Simulation summary

Calculations on CrTiCN (space group R3m) with r2SCAN meta-GGA (remark: not the ground state) yield a magnetic moment of 2.53 μB/formula unit.

With r2SCAN meta-GGA, we obtain for FeCoAs (space group P4/nmm) a magnetic moment of 4.6 μB/formula unit.

Calculations on Bi$_{2}$NiU (space group P4/nmm) with DFT (PBEsol) (remark: not the ground state) yield a magnetic moment of 1.80 μB/formula unit.

Calculations on BaCuAs2O7 (space group P21/c) with r²SCAN+U yield a magnetic moment of 0.00 μB/formula unit.

Calculations on Sr$_{2}$BaSb$_{2}$O$_{8}$ (space group R$\bar{3}$m) with r2SCAN meta-GGA yield a magnetic moment of 0.00 μB/formula unit.

With r²SCAN+rVV10, we obtain for chromium(III) chloride (CrCl$_{3}$) (space group P6$_{3}$/mcm) a magnetic moment of 0.00 μB/formula unit.

Calculations on W$_{2}$VTlO$_{8}$ (space group Imma) with PBE+U yield a magnetic moment of 0.00 μB/formula unit.

With r2SCAN meta-GGA, we obtain for NbTiLa$_{2}$O$_{3}$N$_{3}$ (space group Pm) a magnetic moment of 0.00 μB/formula unit.

With r²SCAN+rVV10, we obtain for Y$_{2}$GeAs (space group Cmcm) a magnetic moment of 0.00 μB/formula unit.

With PBEsol0, we obtain for MgNi2O3 (space group P-3m1) (remark: other calculations of this phase find no net moment) a magnetic moment of 4.00 μB/formula unit.

With r2SCAN meta-GGA, we obtain for TlAuSe (space group Pmma) a magnetic moment of 0.00 μB/formula unit.

Calculations on TiAsTe (space group Immm) with r2SCAN meta-GGA yield a magnetic moment of 0.00 μB/formula unit.

With r2SCAN meta-GGA, we obtain for Ga$_{3}$InFe$_{2}$Se$_{8}$ (space group C2) (remark: another spin order may be lower) a magnetic moment of 8.00 μB/formula unit.

Calculations on HgCu$_{2}$SiTeS$_{3}$ (space group Cm) with r2SCAN meta-GGA yield a magnetic moment of 0.00 μB/formula unit.

Calculations on AlTiBr$_{6}$ (space group R$\bar{3}$) with r²SCAN+D3(BJ) (remark: another spin order may be lower) yield a magnetic moment of 1.00 μB/formula unit.

Calculations on Ir$_{2}$MgBa$_{3}$ (space group Fd$\bar{3}$m) with r²SCAN+rVV10 (remark: the magnetic order is undecided) yield a magnetic moment of 0.95 μB/formula unit.